Simulation summary

Aluminum substituting for beryllium (Al_{Be}) in wurtzite beryllium telluride (in the growth that favours it most) was studied in r2SCAN with HSE06 band edges (remark: further charges may be stable), where its formation energy (E_F = E_g/2) equals 0.91 eV.

CuNi₄Zn₅ (space group P4/mmm) was studied in r2SCAN, where its average Bader volume per Ni atom equals 12.0 Å³, its average Bader volume per Cu atom equals 12.6 Å³ and its average Bader volume per Zn atom equals 11.4 Å³.

MoO₆Sr₂Yb (space group P2₁/c) was studied in PBEsol+U, where its position of the strongest infrared absorption band equals 541 cm⁻¹, its integrated IR intensity (strongest peak) equals 1681 km/mol, its total infrared absorption intensity equals 11892 km/mol and its ω_LO,max equals 695 cm⁻¹.

Cu₄Fe₂K₂S₅ (space group I4/mmm) was studied in PBEsol, where its magnetic moment equals 0.00 Bohr magnetons per atom.